First-principles data

formula	space group	theory	result
Ca2Pd4ZnGe3	P-4m2	r²SCAN	principal component of the electric field gradient at the calcium site 0.54 ×10²¹ V/m²; (Vxx − Vyy)/Vzz at the Ca site 0.14; magnitude of CQ(Ca) 0.531 MHz; position of the highest-frequency peak in the calcium NQR spectrum 0.113 MHz; principal component of the electric field gradient at the zinc site 1.86 ×10²¹ V/m²; (Vxx − Vyy)/Vzz at the Zn site 0.00
C6H11NO3S	#5	r²SCAN+rVV10	principal component of the electric field gradient at the nitrogen site -8.28 ×10²¹ V/m²; (Vxx − Vyy)/Vzz at the N site 0.31; magnitude of CQ(N) 4.09 MHz; position of the highest-frequency peak in the nitrogen NQR spectrum 3.39 MHz; principal component of the electric field gradient at the sulfur site -26.4 ×10²¹ V/m²; (Vxx − Vyy)/Vzz at the S site 0.62
C6H11NO3	#4	r²SCAN+rVV10	principal component of the electric field gradient at the nitrogen site -3.73 ×10²¹ V/m²; (Vxx − Vyy)/Vzz at the N site 0.10; magnitude of CQ(N) 1.85 MHz; position of the highest-frequency peak in the nitrogen NQR spectrum 1.43 MHz
Ca2MgRh5B2	#127	r²SCAN	principal component of the electric field gradient at the calcium site 5.16 ×10²¹ V/m²; (Vxx − Vyy)/Vzz at the Ca site 0.26; magnitude of CQ(Ca) 5.09 MHz; position of the highest-frequency peak in the calcium NQR spectrum 1.08 MHz; principal component of the electric field gradient at the magnesium site -0.27 ×10²¹ V/m²; (Vxx − Vyy)/Vzz at the Mg site 0.00
La2YNi2	#127	r²SCAN	principal component of the electric field gradient at the nickel site 2.72 ×10²¹ V/m²; (Vxx − Vyy)/Vzz at the Ni site 0.33; magnitude of CQ(Ni) 10.6 MHz; position of the highest-frequency peak in the nickel NQR spectrum 5.42 MHz
NaLiNH	Pnma	r²SCAN	principal component of the electric field gradient at the sodium site -2.03 ×10²¹ V/m²; (Vxx − Vyy)/Vzz at the Na site 0.51; magnitude of CQ(Na) 5.12 MHz; position of the highest-frequency peak in the sodium NQR spectrum 2.67 MHz; principal component of the electric field gradient at the lithium site 0.42 ×10²¹ V/m²; (Vxx − Vyy)/Vzz at the Li site 0.52
RbFeSe2	#15	r²SCAN+rVV10	principal component of the electric field gradient at the selenium site -10.8 ×10²¹ V/m²; (Vxx − Vyy)/Vzz at the Se site 0.37
CaPd4Ag	#216	r²SCAN	principal component of the electric field gradient at the calcium site 0.00 ×10²¹ V/m²; principal component of the electric field gradient at the palladium site -3.85 ×10²¹ V/m²; (Vxx − Vyy)/Vzz at the Pd site 0.00; magnitude of CQ(Pd) 61.5 MHz; position of the highest-frequency peak in the palladium NQR spectrum 18.4 MHz; principal component of the electric field gradient at the silver site 0.00 ×10²¹ V/m²
L10 AgAu	-	r²SCAN	principal component of the electric field gradient at the silver site -2.46 ×10²¹ V/m²; (Vxx − Vyy)/Vzz at the Ag site 0.00
SrZn2GaGe	#44	r²SCAN	principal component of the electric field gradient at the strontium site 2.40 ×10²¹ V/m²; (Vxx − Vyy)/Vzz at the Sr site 0.13; magnitude of CQ(Sr) 17.7 MHz; position of the highest-frequency peak in the strontium NQR spectrum 2.95 MHz; principal component of the electric field gradient at the gallium site -5.23 ×10²¹ V/m²; (Vxx − Vyy)/Vzz at the Ga site 0.62
C10H26O6P2Sn	#2	r²SCAN+rVV10	principal component of the electric field gradient at the tin site -57.0 ×10²¹ V/m²; (Vxx − Vyy)/Vzz at the Sn site 0.03; principal component of the electric field gradient at the phosphorus site 4.10 ×10²¹ V/m²; (Vxx − Vyy)/Vzz at the P site 0.19
MoMnCo21B6	F-43m	r²SCAN	principal component of the electric field gradient at the molybdenum site 0.00 ×10²¹ V/m²; principal component of the electric field gradient at the manganese site 0.00 ×10²¹ V/m²; principal component of the electric field gradient at the boron site 0.34 ×10²¹ V/m²; (Vxx − Vyy)/Vzz at the B site 0.13; magnitude of CQ(B) 0.338 MHz; position of the highest-frequency peak in the boron NQR spectrum 0.169 MHz